Calculated properties

compound & symmetry & case & method & result \\
\hline
AgBi$_2$O$_3$F & P2$_1$/m, monoclinic & - & r2SCAN+SOC & valence-band spin splitting 0.00 meV; linear-in-k valence-band spin-splitting parameter 0.00 eV Å; spin-orbit-induced spin splitting in the conduction band 0.00 meV; spin-splitting coefficient α for conduction electrons 0.00 eV Å \\
wurtzite GaAs & P63mc & Ga on As's site & r2SCAN with HSE06 band edges & zero-phonon line energy E$_{ZPL}$ for capture of a hole by the defect with charge -2 0.72 eV; relaxation energy for hole capture in charge state -2 0.14 eV; average phonon energy ⟨ħω⟩ for hole trapping at a defect of charge -2 25 meV; Huang–Rhys factor S (lower bound, hole capture, q = -2) 5.8; classical NMP hole-capture barrier (initial charge state -2) 0.58 eV; PL peak position for radiative hole capture by the -2 charge state 0.58 eV \\